inverse Heusler Mn2CoSi [F-43m] / SevenNet-l3i5 (machine-learned potential) / volume of the conventional unit cell (Z = 4): 178.3 Å³ / volume per atom: 11.14 Å³
rhombohedral Ge1 Mg1 N2 [R3m, No. 160] / PET-MAD-S 1.6 (machine-learned potential) / volume of the conventional unit cell (hexagonal axes, 12 atoms): 143.2 Å³
La2Tm3Ru2 [P-1] / DFT (PBEsol) / volume of the conventional unit cell (Z = 2): 356.4 Å³ / volume per atom: 25.46 Å³
rhombohedral As1 Te2 Ti2 [R-3m, No. 166] / DFT (PBE) / volume of the conventional unit cell (hexagonal axes): 362.1 Å³ / number of atoms in the cell: 15
orthorhombic Au1 Cu1 Pd2 V6 [Amm2, No. 38] / vdW-DF2 / volume of the conventional unit cell: 304.0 Å³ / number of atoms in the cell: 20 / volume per atom: 15.20 Å³
tetragonal Fe1 Ir3 [I4/mmm, No. 139] / TM / volume of the conventional unit cell (8 atoms): 108.3 Å³ / volume per atom: 13.54 Å³
monoclinic Cu4 Ni3 [C2/m, No. 12] / DFT (PBEsol) / volume of the conventional unit cell (14 atoms): 153.0 Å³
monoclinic ordered Al0.25In0.75N [Cm, No. 8] / DFT (PBE) / volume of the conventional unit cell: 237.0 Å³ / number of atoms in the cell: 16 / volume per atom: 14.81 Å³
hexagonal Cs1 I3 Mg1 [P63/mmc, No. 194] / r2SCAN+rVV10 / volume of the conventional unit cell (Z = 2): 400.7 Å³
tetragonal ordered NiGa0.25Al0.75 [P4/mmm, No. 123] / r2SCAN meta-GGA / volume of the conventional unit cell: 94.23 Å³ / number of atoms in the cell: 8
hexagonal N1 Nb1 [P-62m, No. 189] / DFT-LDA / volume of the conventional unit cell: 67.86 Å³ / number of atoms in the cell: 6 / volume per atom: 11.31 Å³
tetragonal Al1 Hf2 Pt2 Sb1 [I-42d, No. 122] / MACE-MPA-0+D3(BJ) (machine-learned potential) / volume of the conventional unit cell (Z = 4): 487.1 Å³
hexagonal Nb3 Ni1 S6 [P6322, No. 182] / r2SCAN meta-GGA / volume of the conventional unit cell (Z = 2): 348.8 Å³
trigonal As1 Te2 [P-3m1, No. 164] / rev-vdW-DF2 / volume of the conventional unit cell (18 atoms): 518.4 Å³
Mg2CoZn2Ag [C2/m] / r2SCAN meta-GGA / volume of the conventional unit cell (12 atoms): 187.6 Å³
trigonal Na2 Pb3 Rh6 Tl2 [P3m1, No. 156] / r2SCAN meta-GGA / volume of the conventional unit cell: 251.9 Å³ / number of atoms in the cell: 13
tetragonal Ge1 Mg2 N4 Si1 [I-4, No. 82] / DFT-LDA / volume of the conventional unit cell (16 atoms): 175.0 Å³
rhombohedral Ga1 In1 N4 Sc2 [R3m, No. 160] / DFT (PBEsol) / volume of the conventional unit cell (hexagonal axes): 265.4 Å³ / number of formula units Z: 3
rhombohedral Cs1 Li1 Nb2 O6 [R3, No. 146] / DFT (PBE) / volume of the conventional unit cell (hexagonal axes): 530.7 Å³ / number of formula units Z: 3
orthorhombic F3 Sb1 [Ama2, No. 40] / AM05 / volume of the conventional unit cell (16 atoms): 290.9 Å³
breithauptite (NiSb) [P63/mmc] / CHGNet 0.3.0 (machine-learned potential) / volume of the conventional unit cell (Z = 2): 70.35 Å³
hexagonal Hf1 N4 Ru1 Zr2 [P-6m2, No. 187] / HSE06 hybrid DFT / volume of the conventional unit cell (Z = 1): 90.50 Å³ / volume per atom: 11.31 Å³
hexagonal Au1 Cd1 Th1 [P-62m, No. 189] / r2SCAN meta-GGA / volume of the conventional unit cell (9 atoms): 217.2 Å³ / volume per atom: 24.13 Å³
cubic HfO2 [Fm-3m] / SevenNet-l3i5 (machine-learned potential) / volume of the conventional unit cell: 130.8 Å³ / number of formula units Z: 4 / volume per atom: 10.90 Å³
Ni [I4/mmm] / PET-OMat-S (machine-learned potential) / volume of the conventional unit cell (2 atoms): 21.53 Å³
rhombohedral Al1 Bi4 In3 [R3m, No. 160] / HSE06 hybrid DFT / volume of the conventional unit cell (hexagonal axes): 882.0 Å³ / number of formula units Z: 3 / volume per atom: 36.75 Å³
tetragonal Ca1 Ni2 O4 Sr1 [I4/mmm, No. 139] / r2SCAN meta-GGA / volume of the conventional unit cell: 194.7 Å³ / number of formula units Z: 2
Sc2MnFeNi8 [P-4m2] / r2SCAN meta-GGA / volume of the conventional unit cell: 150.5 Å³ / number of formula units Z: 1 / volume per atom: 12.54 Å³
WCuAl [Imma] / DFT-LDA / volume of the conventional unit cell: 155.3 Å³ / number of atoms in the cell: 12 / volume per atom: 12.94 Å³
orthorhombic O5 Ta2 [Pmmn, No. 59] / DFT (PBE) / volume of the conventional unit cell (Z = 2): 198.4 Å³
c-BP / GFN1-xTB (tight binding) / volume of the conventional unit cell: 95.74 Å³ / number of atoms in the cell: 8
monoclinic As1 Ga4 P1 Sb2 [Pm, No. 6] / DFT (PBEsol) / volume of the conventional unit cell (8 atoms): 197.5 Å³